Formula & Space group & Theory & Result \\
\hline
hexagonal Y$_{6}$GaSn$_{2}$ & P$\bar{6}$2m & r²SCAN & unit cell volume (Z = 1) 255.5 Å³; volume per atom 28.39 Å³ \\
hexagonal K$_{2}$Cu & P6/mmm & GGA-PBEsol & unit cell volume (Z = 1) 103.3 Å³ \\
rhombohedral ZrTi$_{2}$Hf$_{2}$N$_{5}$ & R3m & PET-MAD-S 1.6 (machine-learned potential) & conventional cell volume (hexagonal axes) 327.2 Å³; number of formula units Z 3 \\
Al4Ge3 & P-4 & r²SCAN & cell volume 1467 Å³; number of atoms in the cell 77; volume per atom 19.05 Å³ \\